DFT results

Within r2SCAN, tetragonal Zn2Au2Ag (P4/mbm) is found to have a mean Bader basin volume (Ag) of 18.5 Å³, a mean Bader basin volume (Au) of 20.2 Å³ and a mean Bader basin volume (Zn) of 12.0 Å³.

Co2RhIr2 (Cmmm) was studied in r2SCAN, where its volume equals 12.9 Å³/atom.

Within an optimally tuned hybrid (PBE-based, with a spin-orbit correction), cubic HfCa6S8 (Fm-3m) is found to have a calculated excess of the least direct gap over the band gap, by the optimally tuned hybrid of 0.00 eV.

tetragonal In4Au3Ba (P4/mmm) was studied in r2SCAN, where its shear modulus equals 23.4 GPa, its Young's modulus equals 62.8 GPa, its Poisson ratio equals 0.34, its density equals 9.77 g/cm³, its hydrostatic bulk modulus equals 65.2 GPa and its universal anisotropy index equals 0.23.

Within PBEsol+DMFT, Mg incorporated on the Co sublattice in Heusler Co2FeGe (Fm-3m) (12.5% Mg) is found to have a largest lasting moment of a d shell in the paramagnet of 2.436 μB and a largest instantaneous moment of a d shell of 2.646 μB.

Within r2SCAN+rVV10, orthorhombic CuK3Cl5 (Ibam) is found to have an energy of formation of -1.78 eV/atom.

Within r2SCAN+SOC, conduction electrons in monoclinic Ba2P7Cl (P21/m) is found to have a Seebeck coefficient at 900 K (doping 1e+18 per cm³) of -662 μV/K, a Seebeck coefficient at 900 K (doping 1e+19 per cm³) of -464 μV/K, a Seebeck coefficient at 900 K (doping 1e+20 per cm³) of -271 μV/K and a Seebeck coefficient at 900 K (doping 1e+21 per cm³) of -109 μV/K.

tetragonal Ru2CoB2 (P4/mbm) was studied in r2SCAN, where its resistivity times mean free path along worst axis equals 18.6 ×10⁻¹⁶ Ω m².